Simulation summary

Within DFT (r2SCAN), tetragonal In₂MoO₆ (space group No. 136) is found to have a highest polar longitudinal frequency of 754 cm-1.
Within r²SCAN and PBEsol, rhombohedral LiGdSe₂ (space group No. 166) is found to have a highest polar longitudinal frequency of 297 cm-1.
Within DFT (r2SCAN), rhombohedral KLi₆TaO₆ (space group No. 166) is found to have a highest polar longitudinal frequency of 744 cm-1.
Within r²SCAN and r²SCAN+rVV10, monoclinic ordered CuInTe₁.₅S₀.₅ (space group No. 5) is found to have a highest polar longitudinal frequency of 297 cm-1.